Computed values

* CePt2In7 (space group I4/mmm, #139): r2SCAN meta-GGA unit cell volume 467.8 Å³, number of atoms in the cell 20
* In3AlP2As2 (space group C2): HSEsol+SOC unit cell volume 398.1 Å³, number of formula units Z 2, volume per atom 24.88 Å³
* TiW6 (space group Fmmm, #69): PET-OMAD-S (machine-learned potential) unit cell volume (28 atoms) 439.5 Å³
* Pb2MgNpO8 (space group Cmmm, #65): r2SCAN meta-GGA unit cell volume (24 atoms) 325.2 Å³
* Ho2Al3 (space group Fdd2): r2SCAN meta-GGA unit cell volume (Z = 8) 881.2 Å³, volume per atom 22.03 Å³
* CaUPd6 (space group P4/mmm): r2SCAN meta-GGA unit cell volume 138.2 Å³, number of atoms in the cell 8, volume per atom 17.28 Å³
* CrB-type vanadium monoboride: DFT (PBE) unit cell volume 72.56 Å³, number of atoms in the cell 8
* zinc blende gallium arsenide (space group F-43m, #216): PET-MAD-S 1.6 (machine-learned potential) unit cell volume 182.6 Å³, number of atoms in the cell 8, volume per atom 22.83 Å³
* Al3NP2 (space group P63mc, #186): BLYP unit cell volume (12 atoms) 217.3 Å³
* TaPdAg (space group I4mm, #107): DFT (PBEsol) unit cell volume (Z = 2) 96.34 Å³, volume per atom 16.06 Å³
* PtNiSi (space group P4/nmm, #129): r²SCAN+rVV10 unit cell volume (6 atoms) 75.19 Å³
* ordered MgS0.5Te0.5 (space group P3m1, #156): DFT (PBEsol) (remark: doubtful) unit cell volume (4 atoms) 109.9 Å³
* ThNi2Ge2 (space group I4/mmm, #139): AM05 unit cell volume (Z = 2) 164.2 Å³
* Lu3CoC4 (space group Immm, #71): r2SCAN meta-GGA unit cell volume (16 atoms) 200.2 Å³
* RhPtCuAl3 (space group P4mm, #99): PET-OMat-S (machine-learned potential) unit cell volume (6 atoms) 83.29 Å³
* TiSiC2 (space group R3m, #160): PET-MAD-S 1.6+D3(BJ) (machine-learned potential) unit cell volume (hexagonal axes, Z = 3) 138.4 Å³